DFT results

amorphous Sb-Se-Te-As (30 at.% Se, 16 at.% Te and 5 at.% As, balance Sb) was studied in r2SCAN with HSE06's shift (remark: a learned potential made the glass), where its index of refraction at 1550 nm equals 4.541.

Within r2SCAN with HSE06's shift, amorphous Sb22As20S32Se26 (remark: a learned potential made the glass) is found to have an index of refraction at 1550 nm of 2.939.

amorphous Te-Sb-Ge-Ga (28 at.% Sb, 13 at.% Ge and 6 at.% Ga, balance Te) was studied in r2SCAN with HSE06's shift (remark: a learned potential made the glass), where its index of refraction at 1550 nm equals 5.016.

Within r2SCAN with HSE06's shift, amorphous Ge-Te-Se (32 at.% Te and 29 at.% Se, balance Ge) (remark: a learned potential made the glass) is found to have an index of refraction at 1550 nm of 3.470.

Within r2SCAN with HSE06's shift, amorphous Te-In-Ge-S (18 at.% In, 9 at.% Ge and 7 at.% S, balance Te) (remark: a learned potential made the glass) is found to have an index of refraction at 1550 nm of 4.169.

Within r2SCAN with HSE06's shift, amorphous Ge20As5Se45Te30 (remark: a learned potential made the glass) is found to have an index of refraction at 1550 nm of 3.043.

amorphous Te-Ga-Se (28 at.% Ga and 6 at.% Se, balance Te) was studied in r2SCAN with HSE06's shift (remark: a learned potential made the glass), where its index of refraction at 1550 nm equals 3.847.

amorphous Se-Si (11 at.% Si, balance Se) was studied in r2SCAN with HSE06's shift (remark: a learned potential made the glass), where its index of refraction at 1550 nm equals 2.460.